First-principles data

BiCuNi (space group P4/nmm) / r²SCAN / electric field gradient (EFG) Vzz at nickel nuclei 1.79 ×10²¹ V/m² / η of the EFG at Ni 0.00 / Ni quadrupolar coupling constant CQ (absolute value) 7.02 MHz / highest nuclear quadrupole resonance frequency of nickel 3.51 MHz / electric field gradient (EFG) Vzz at copper nuclei -0.07 ×10²¹ V/m² / η of the EFG at Cu 0.00